Calculated properties

According to DFT-LDA, rock-salt scandium nitride [Fm-3m, No. 225] has a formation energy of -2.3 eV/atom. As measured, it has a formation enthalpy of -313.8 kJ/mol (cubic, 298 K).

According to r2SCAN+U, Tl2MnPuCl8 [P-1] has a magnetisation of 0.28 T.